Within hybrid DFT (HSE06), ScZr2NbC4 (P-1, #2) (remark: doubtful: it includes the strain energy of another functional's geometry) is found to have an energy relative to the ordered P2/m structure of -5.448 meV atom⁻¹.